Simulation summary

We ran r²SCAN on Ca3GaAlSn2 (space group Imm2) and found that its hull distance is 5 meV/atom, its cohesive energy of the solid is 3.37 eV/atom, its density of states at the Fermi level is 0.26 per eV per atom, its Sommerfeld constant without mass enhancement is 4.27 mJ/(mol K²), its mass density is 3.89 g/cm³ and its spin-orbit-corrected formation energy per atom is -0.631 eV/atom.